Calculated properties

With r2SCAN+rVV10, we obtain for TlGdTe₂ (space group R-3m, no. 166) an ω_max of 158 1/cm, an ωLO,max at Γ of 154 1/cm, a DOS-weighted average phonon frequency ωav of 81 1/cm, a Debye temperature from the mean phonon frequency of 155 K, a maximum phonon gap of 0 1/cm and a zero-point vibrational energy of 15.0 meV per atom.
Calculations on VPd₂ (space group Immm, no. 71) with r2SCAN yield an ω_max of 253 1/cm, a DOS-weighted average phonon frequency ωav of 165 1/cm, a Debye temperature from the mean phonon frequency of 317 K, a maximum phonon gap of 0 1/cm, a zero-point vibrational energy of 30.7 meV per atom and a constant-volume specific heat (Cv, 298 K) of 0.268 J/g·K.
With r2SCAN+rVV10, we obtain for Ba2YAg5Se6 (space group C2/m) an ω_max of 237 1/cm, an ωLO,max at Γ of 237 1/cm, a DOS-weighted average phonon frequency ωav of 108 1/cm, a Debye temperature from the mean phonon frequency of 206 K, a maximum phonon gap of 27 1/cm and a zero-point vibrational energy of 20.0 meV per atom.
With r2SCAN, we obtain for triplite LiCu(SO₄)F an ω_max of 1259 1/cm, a DOS-weighted average phonon frequency ωav of 439 1/cm, a Debye temperature from the mean phonon frequency of 843 K, a maximum phonon gap of 322 1/cm, a zero-point vibrational energy of 81.7 meV per atom and a constant-volume specific heat (Cv, 298 K) of 0.752 J/g·K.